Calculated properties

Sn<sub>2</sub>RuLa<sub>3</sub> (space group Pnma) | r2SCAN, harmonic, at constant volume | lattice specific heat at 298 K in the harmonic approximation (r2SCAN) 146.4 J/(mol K)
DyCoSn2 (space group P-1) | DFT (r2SCAN) | S<sub>vib</sub> at 50 K 24.4 J/(mol K) | S<sub>vib</sub> at 100 K 65.6 J/(mol K) | S<sub>vib</sub> at 200 K 124.4 J/(mol K) | S<sub>vib</sub> at 298 K 162.0 J/(mol K) | S<sub>vib</sub> at 600 K 230.4 J/(mol K) | S<sub>vib</sub> at 1000 K 280.8 J/(mol K)
ZnNiCa (space group Imma) | DFT (r2SCAN) | energy above hull (E<sub>hull</sub>) 49 meV per atom | atomisation energy per atom 2.93 eV atom⁻¹ | N(E<sub>F</sub>) 0.59 per eV per atom | band-structure Sommerfeld coefficient γ<sub>band</sub> 4.20 mJ/(mol K²) | ρ<sub>calc</sub> 5.31 g cm⁻³
HfNbMo2 (space group Fm-3m) | DFT (r2SCAN) | energy above hull (E<sub>hull</sub>) 111 meV per atom | atomisation energy per atom 6.04 eV atom⁻¹ | N(E<sub>F</sub>) 1.11 per eV per atom | band-structure Sommerfeld coefficient γ<sub>band</sub> 10.48 mJ/(mol K²) | ρ<sub>calc</sub> 11.1 g cm⁻³ | ΔH<sub>f</sub> (incl. SOC) -0.033 eV atom⁻¹